Calculated properties

When HfPtSi [No. 189] is calculated with LAK, the volume of the conventional unit cell (Z = 3) is 147.4 Å³ and the volume per atom is 16.37 Å³.
When SrAl5Ga [P4mm] is calculated with MACE-MPA-0 (machine-learned potential), the volume of the conventional unit cell (7 atoms) is 150.7 Å³.
We ran DFT (LDA) on Zn2InGa3O8 [R-3m] and found that its volume of the conventional unit cell (hexagonal axes) is 448.3 Å³ and its number of formula units Z is 3.
We ran DFT (PBEsol) on CsCl-type LiAg [Pm-3m] and found that its volume of the conventional unit cell (2 atoms) is 30.07 Å³ and its volume per atom is 15.03 Å³.